Crystal & Case & Functional & Bilayer E$_{bind}$ per unit area [J m⁻²] \\
\hline
Sc$_{2}$Se$_{3}$ & two-dimensional structure, bilayer, parallel stacking, Se above subsurface Se & r2SCAN+D3(BJ) & 0.319 \\
SiP & two-dimensional structure, bilayer, parallel stacking, P over P & rVV10 & 0.251 \\
PbAt$_{2}$ & two-dimensional structure, 180°-twisted bilayer, At-on-Pb stacking & rVV10 & 0.278 \\